When Sn3Ge5Te8 (Cm) is calculated with PET-MAD-S 1.6 (machine-learned potential), the cell volume is 955.7 Å³, the number of formula units Z is 2 and the volume per atom is 29.86 Å³.